Simulation summary

r2SCAN+rVV10 run on a-SiC:H (31 at.% Si, 51 at.% C and 18 at.% H, mass density 2.512 g cm⁻³) (remark: a learned potential made the glass) finished: Cahill-Pohl minimum thermal conductivity at 300 K = 1.7 W m-1 K-1, high-temperature k_min from the Cahill model = 2.7 W m-1 K-1, longitudinal acoustic (LA) sound velocity v_LA = 10.1 km s⁻¹, transverse sound velocity = 6.18 km s⁻¹
r2SCAN+rVV10 run on a-La22.4Al8.3Ti4.2Nb3O62 (remark: a learned potential made the glass) finished: Cahill-Pohl minimum thermal conductivity at 300 K = 0.84 W m-1 K-1, high-temperature k_min from the Cahill model = 0.93 W m-1 K-1, longitudinal acoustic (LA) sound velocity v_LA = 4.97 km s⁻¹, transverse sound velocity = 2.53 km s⁻¹
r2SCAN+rVV10 run on amorphous Hf89Y11 oxide (remark: a learned potential made the glass) finished: Cahill-Pohl minimum thermal conductivity at 300 K = 0.92 W m-1 K-1, high-temperature k_min from the Cahill model = 1.0 W m-1 K-1, longitudinal acoustic (LA) sound velocity v_LA = 4.82 km s⁻¹, transverse sound velocity = 2.50 km s⁻¹
r2SCAN+rVV10 run on a-Si23.7Ti7.1Al3O66.2 (remark: a learned potential made the glass) finished: Cahill-Pohl minimum thermal conductivity at 300 K = 1.0 W m-1 K-1, high-temperature k_min from the Cahill model = 1.2 W m-1 K-1, longitudinal acoustic (LA) sound velocity v_LA = 5.63 km s⁻¹, transverse sound velocity = 3.37 km s⁻¹
r2SCAN+rVV10 run on amorphous gallium-germanium-selenium (8 at.% Ga, 11 at.% Ge and 81 at.% Se) (remark: a learned potential made the glass; its conductivities tend to be high) finished: Cahill-Pohl minimum thermal conductivity at 300 K = 0.26 W m-1 K-1, high-temperature k_min from the Cahill model = 0.26 W m-1 K-1, longitudinal acoustic (LA) sound velocity v_LA = 2.16 km s⁻¹, transverse sound velocity = 1.20 km s⁻¹
r2SCAN+rVV10 run on a-Hf25.7Sr11.5O62.8 (remark: a learned potential made the glass) finished: Cahill-Pohl minimum thermal conductivity at 300 K = 0.78 W m-1 K-1, high-temperature k_min from the Cahill model = 0.84 W m-1 K-1, longitudinal acoustic (LA) sound velocity v_LA = 4.31 km s⁻¹, transverse sound velocity = 2.29 km s⁻¹
r2SCAN+rVV10 run on a-Zr17.7Hf15.7O66.7 (remark: a learned potential made the glass) finished: Cahill-Pohl minimum thermal conductivity at 300 K = 0.96 W m-1 K-1, high-temperature k_min from the Cahill model = 1.1 W m-1 K-1, longitudinal acoustic (LA) sound velocity v_LA = 5.14 km s⁻¹, transverse sound velocity = 2.64 km s⁻¹
r2SCAN+rVV10 run on a-SiC:H (37 at.% Si, 38 at.% C and 25 at.% H, mass density 1.793 g cm⁻³) (remark: a learned potential made the glass) finished: Cahill-Pohl minimum thermal conductivity at 300 K = 1.3 W m-1 K-1, high-temperature k_min from the Cahill model = 1.6 W m-1 K-1, longitudinal acoustic (LA) sound velocity v_LA = 7.66 km s⁻¹, transverse sound velocity = 4.74 km s⁻¹
r2SCAN+rVV10 run on a-Si20.6Al9.1Y8.4O50.7N11.1 (remark: a learned potential made the glass) finished: Cahill-Pohl minimum thermal conductivity at 300 K = 1.1 W m-1 K-1, high-temperature k_min from the Cahill model = 1.4 W m-1 K-1, longitudinal acoustic (LA) sound velocity v_LA = 6.35 km s⁻¹, transverse sound velocity = 3.57 km s⁻¹
r2SCAN+rVV10 run on amorphous Ge28Te60Se12 (remark: a learned potential made the glass; its conductivities tend to be high) finished: Cahill-Pohl minimum thermal conductivity at 300 K = 0.25 W m-1 K-1, high-temperature k_min from the Cahill model = 0.25 W m-1 K-1, longitudinal acoustic (LA) sound velocity v_LA = 2.24 km s⁻¹, transverse sound velocity = 1.21 km s⁻¹
r2SCAN+rVV10 run on amorphous arsenic-selenium (45 at.% As and 55 at.% Se) (remark: a learned potential made the glass; its conductivities tend to be high) finished: Cahill-Pohl minimum thermal conductivity at 300 K = 0.26 W m-1 K-1, high-temperature k_min from the Cahill model = 0.26 W m-1 K-1, longitudinal acoustic (LA) sound velocity v_LA = 2.19 km s⁻¹, transverse sound velocity = 1.15 km s⁻¹
r2SCAN+rVV10 run on a-Ta23.1Ba4Ge3.7O69.2 (remark: a learned potential made the glass) finished: Cahill-Pohl minimum thermal conductivity at 300 K = 0.70 W m-1 K-1, high-temperature k_min from the Cahill model = 0.74 W m-1 K-1, longitudinal acoustic (LA) sound velocity v_LA = 3.79 km s⁻¹, transverse sound velocity = 2.04 km s⁻¹
r2SCAN+rVV10 run on amorphous germanium-antimony-tellurium-selenium (10 at.% Ge, 21 at.% Sb, 59 at.% Te and 10 at.% Se) (remark: a learned potential made the glass; its conductivities tend to be high) finished: Cahill-Pohl minimum thermal conductivity at 300 K = 0.24 W m-1 K-1, high-temperature k_min from the Cahill model = 0.24 W m-1 K-1, longitudinal acoustic (LA) sound velocity v_LA = 2.23 km s⁻¹, transverse sound velocity = 1.16 km s⁻¹
r2SCAN+rVV10 run on amorphous tin-antimony-selenium (9 at.% Sn, 16 at.% Sb and 75 at.% Se) (remark: a learned potential made the glass; its conductivities tend to be high) finished: Cahill-Pohl minimum thermal conductivity at 300 K = 0.26 W m-1 K-1, high-temperature k_min from the Cahill model = 0.26 W m-1 K-1, longitudinal acoustic (LA) sound velocity v_LA = 2.18 km s⁻¹, transverse sound velocity = 1.18 km s⁻¹
r2SCAN+rVV10 run on a-Si24.2P5.1Mg4.8O65.9 (remark: a learned potential made the glass) finished: Cahill-Pohl minimum thermal conductivity at 300 K = 1.0 W m-1 K-1, high-temperature k_min from the Cahill model = 1.2 W m-1 K-1, longitudinal acoustic (LA) sound velocity v_LA = 5.64 km s⁻¹, transverse sound velocity = 3.34 km s⁻¹
r2SCAN+rVV10 run on amorphous germanium-arsenic-selenium (23 at.% Ge, 17 at.% As and 60 at.% Se) (remark: a learned potential made the glass; its conductivities tend to be high) finished: Cahill-Pohl minimum thermal conductivity at 300 K = 0.27 W m-1 K-1, high-temperature k_min from the Cahill model = 0.27 W m-1 K-1, longitudinal acoustic (LA) sound velocity v_LA = 2.24 km s⁻¹, transverse sound velocity = 1.23 km s⁻¹